{"formula": "UNiGe", "sg": "Pnma", "xc": "r²SCAN", "electrons per atom (filled shells, U 6d)": 2.8, "band centre from the Fermi level (filled shells, U 6d) [eV]": -3.15, "electrons per atom (filled shells, U 5f)": 2.9, "band centre from the Fermi level (filled shells, U 5f) [eV]": -0.88, "electrons per atom (filled shells, Ni 3d)": 8.8, "band centre from the Fermi level (filled shells, Ni 3d) [eV]": -2.26}
{"formula": "Mg2Pt3Au3", "sg": "Pmmm", "xc": "r²SCAN", "electrons per atom (filled shells, Pt 5d)": 9.3, "band centre from the Fermi level (filled shells, Pt 5d) [eV]": -2.72, "electrons per atom (filled shells, Au 5d)": 9.7, "band centre from the Fermi level (filled shells, Au 5d) [eV]": -4.60}
{"formula": "Ca3Mg2Au4", "sg": "C2/m", "xc": "r²SCAN", "electrons per atom (filled shells, Au 5d)": 9.8, "band centre from the Fermi level (filled shells, Au 5d) [eV]": -4.88}
{"formula": "IrSnP", "sg": "P2_1/c", "xc": "r²SCAN", "electrons per atom (filled shells, Ir 5d)": 8.0, "band centre from the Fermi level (filled shells, Ir 5d) [eV]": -3.31, "electrons per atom (filled shells, Sn 5s)": 1.5, "band centre from the Fermi level (filled shells, Sn 5s) [eV]": -6.87, "electrons per atom (filled shells, Sn 5p)": 2.4, "band centre from the Fermi level (filled shells, Sn 5p) [eV]": -3.23}
{"formula": "Bi2CuIrO8", "sg": "Cmmm", "xc": "r2SCAN+U", "electrons per atom (filled shells, Bi 6s)": 1.2, "band centre from the Fermi level (filled shells, Bi 6s) [eV]": -9.71, "electrons per atom (filled shells, Bi 6p)": 1.1, "band centre from the Fermi level (filled shells, Bi 6p) [eV]": -5.40, "electrons per atom (filled shells, Cu 3d)": 9.2, "band centre from the Fermi level (filled shells, Cu 3d) [eV]": -3.80}
{"formula": "Al4(PO4)3(OH)3", "sg": "C2/c", "xc": "r²SCAN", "electrons per atom (filled shells, Al 3p)": 0.7, "band centre from the valence band top (filled shells, Al 3p) [eV]": -4.97, "electrons per atom (filled shells, H 1s)": 0.3, "band centre from the valence band top (filled shells, H 1s) [eV]": -5.80, "electrons per atom (filled shells, P 3p)": 1.1, "band centre from the valence band top (filled shells, P 3p) [eV]": -5.38}
{"formula": "Pt2Zn2Ga", "sg": "P-3m1", "xc": "r²SCAN", "electrons per atom (filled shells, Pt 5d)": 9.2, "band centre from the Fermi level (filled shells, Pt 5d) [eV]": -3.58, "electrons per atom (filled shells, Zn 3d)": 10, "band centre from the Fermi level (filled shells, Zn 3d) [eV]": -7.18, "electrons per atom (filled shells, Ga 4s)": 1.3, "band centre from the Fermi level (filled shells, Ga 4s) [eV]": -7.11}
{"formula": "Ti3ZnIn2", "sg": "P4/mmm", "xc": "r²SCAN", "electrons per atom (filled shells, Ti 3d)": 3.0, "band centre from the Fermi level (filled shells, Ti 3d) [eV]": -1.52, "electrons per atom (filled shells, Zn 3d)": 9.9, "band centre from the Fermi level (filled shells, Zn 3d) [eV]": -7.37, "electrons per atom (filled shells, In 5s)": 1.1, "band centre from the Fermi level (filled shells, In 5s) [eV]": -6.42}
{"formula": "Ta5S8", "sg": "C2/m", "xc": "r2SCAN+rVV10", "electrons per atom (filled shells, Ta 5d)": 4.0, "electrons per atom (filled shells, S 3p)": 4.4, "band centre from the Fermi level (filled shells, S 3p) [eV]": -4.32}
{"formula": "C4H3BrN2", "sg": "P2_1/c", "xc": "r2SCAN+rVV10", "electrons per atom (filled shells, C 2p)": 2.6, "band centre from the valence band top (filled shells, C 2p) [eV]": -5.47, "electrons per atom (filled shells, H 1s)": 0.7, "band centre from the valence band top (filled shells, H 1s) [eV]": -6.17, "electrons per atom (filled shells, N 2p)": 3.6, "band centre from the valence band top (filled shells, N 2p) [eV]": -3.74}
{"formula": "Ni3PtCu", "sg": "C2/m", "xc": "r²SCAN", "electrons per atom (filled shells, Ni 3d)": 8.8, "band centre from the Fermi level (filled shells, Ni 3d) [eV]": -1.90, "electrons per atom (filled shells, Pt 5d)": 9.1, "band centre from the Fermi level (filled shells, Pt 5d) [eV]": -3.95, "electrons per atom (filled shells, Cu 3d)": 9.8, "band centre from the Fermi level (filled shells, Cu 3d) [eV]": -2.71}
{"formula": "La3B2N4", "sg": "Immm", "xc": "r²SCAN", "electrons per atom (filled shells, N 2p)": 3.9, "band centre from the Fermi level (filled shells, N 2p) [eV]": -3.54}
{"formula": "Na3BiNp2Se6", "sg": "C2/m", "xc": "r2SCAN+rVV10", "electrons per atom (filled shells, Bi 6s)": 2.0, "band centre from the valence band top (filled shells, Bi 6s) [eV]": -10.87, "electrons per atom (filled shells, Bi 6p)": 2.2, "electrons per atom (filled shells, Np 6d)": 1.9, "electrons per atom (filled shells, Np 5f)": 4.2, "band centre from the valence band top (filled shells, Np 5f) [eV]": -0.42}
{"formula": "Cs2KAuF6", "sg": "Fm-3m", "xc": "r²SCAN", "electrons per atom (filled shells, Cs 5p)": 5.9, "band centre from the valence band top (filled shells, Cs 5p) [eV]": -6.53, "electrons per atom (filled shells, K 3p)": 6.0, "band centre from the valence band top (filled shells, K 3p) [eV]": -11.23, "electrons per atom (filled shells, Au 5d)": 8.7, "band centre from the valence band top (filled shells, Au 5d) [eV]": -3.52}
{"formula": "Sc2Ga3Sn3", "sg": "Pmmm", "xc": "r²SCAN", "electrons per atom (filled shells, Sn 5s)": 1.4, "band centre from the Fermi level (filled shells, Sn 5s) [eV]": -7.40, "electrons per atom (filled shells, Sn 5p)": 2.6, "band centre from the Fermi level (filled shells, Sn 5p) [eV]": -3.68}
{"formula": "Ti2TaCo", "sg": "P4/mmm", "xc": "r²SCAN", "electrons per atom (filled shells, Ti 3d)": 2.9, "band centre from the Fermi level (filled shells, Ti 3d) [eV]": -1.90, "electrons per atom (filled shells, Ta 5d)": 4.2, "band centre from the Fermi level (filled shells, Ta 5d) [eV]": -1.91, "electrons per atom (filled shells, Co 3d)": 7.8, "band centre from the Fermi level (filled shells, Co 3d) [eV]": -2.54}